We ran r2SCAN on Rh₄BaAs₁₂ in Im3̄ and found that its highest NQR line (As) is 45.4 MHz.
When Cu₂SrLi₂As₂ in R3̄m is calculated with r2SCAN, the highest NQR line (As) is 12.2 MHz.
We ran r2SCAN+rVV10 on GdKCs₂I₆ in Fm3̄m and found that its highest NQR line (I) is 44.3 MHz.
When PtIrFeTa in Pmmm is calculated with r2SCAN, the highest NQR line (Ta) is 55.4 MHz, the field gradient Vzz (Fe) is 4.34 ×10²¹ V/m² and the field gradient's asymmetry (Fe) is 0.39.